Computed values

formula, symmetry, case, method, bulk modulus [GPa]
V₂MoRu, Fm-3m, -, r²SCAN, 259
NiIr₇, I4/mmm, on the lattice of NiCu7, MACE-MPA-0 (machine-learned potential), 888
CaBeF₄ (calcium fluoroberyllate), I4₁/a, -, r²SCAN, 95
MnNi₂Cu, P4/mmm, -, r²SCAN, 174
PdAu15, P-6m2, -, r²SCAN, 154
YSc2MgO, P4/mmm, -, r²SCAN, 83
PdAu₆Sn, P-6m2, -, r²SCAN, 138
Rb2NaAuO, P4/mmm, -, MACE-MPA-0 (machine-learned potential), 19